1. Sc3Hf2ZrP6 (C2/m): r²SCAN formation energy per atom -1.60 eV atom⁻¹
2. K3LaF6 (C2/m): PBEsol formation energy per atom -3.27 eV atom⁻¹
3. MgV2O6 (R-3): r²SCAN formation energy per atom -2.60 eV atom⁻¹ [experiment: MgV2O6 (C2/m): formation enthalpy -2.5341 eV/atom (298 K)]
4. Zr2OS (P63/mmc): LDA formation energy per atom -2.28 eV atom⁻¹